First-principles data

| compound | symmetry | theory | result |
|---|---|---|---|
| orthorhombic Br$_{4}$Cl$_{2}$Cs$_{2}$GeSn | #47 | PBEsol | conventional cell volume 341.5 Å³; number of formula units Z 1; volume per atom 34.15 Å³ |
| Li8CoN3 | C2/m | r²SCAN | conventional cell volume 257.8 Å³; number of atoms in the cell 24; volume per atom 10.74 Å³ |
| galena (PbS) | #225 | PBE | conventional cell volume 216.9 Å³; number of atoms in the cell 8 |
| orthorhombic B$_{3}$Mn$_{2}$ | #63 | r²SCAN | conventional cell volume 163.2 Å³; number of atoms in the cell 20 |
| Ti3Nb2C4 | C2/m | r²SCAN | conventional cell volume (Z = 2) 210.0 Å³ |
| tetragonal H$_{5}$Mg$_{2}$Rh | #129 | r2SCAN+rVV10 | conventional cell volume 141.3 Å³; number of atoms in the cell 16 |
| tetragonal NbO$_{4}$Rh | #119 | vdW-DF-cx | conventional cell volume (Z = 2) 148.7 Å³; volume per atom 12.39 Å³ |
| Ag3SO4F | P-43m | BLYP | conventional cell volume 138.0 Å³; number of formula units Z 1 |
| rhombohedral NTi$_{2}$ | #166 | GFN1-xTB (tight binding) | conventional cell volume (hexagonal axes, 9 atoms) 109.6 Å³; volume per atom 12.18 Å³ |
| Ba2PtThO6 | Fm-3m | HSE06 | conventional cell volume (40 atoms) 616.8 Å³ |
| bowieite (Rh$_{2}$S$_{3}$) | - | MACE-MPA-0 (machine-learned potential) | conventional cell volume (Z = 4) 325.9 Å³ |
| BaSrTi2O6 | Pm | PBE | conventional cell volume 128.8 Å³; number of atoms in the cell 10; volume per atom 12.88 Å³ |
| orthorhombic HLiS | #40 | r2SCAN+D4 | conventional cell volume 185.6 Å³; number of atoms in the cell 12 |
| tetragonal Ga$_{2}$Sn$_{2}$Ti | #129 | r²SCAN | conventional cell volume 412.6 Å³; number of formula units Z 4 |
| cubic NV | #225 | MACE-MPA-0 (machine-learned potential) | conventional cell volume (8 atoms) 67.40 Å³ |
| rhombohedral C$_{2}$TaTi | #166 | rSCAN | conventional cell volume (hexagonal axes, 12 atoms) 127.4 Å³; volume per atom 10.62 Å³ |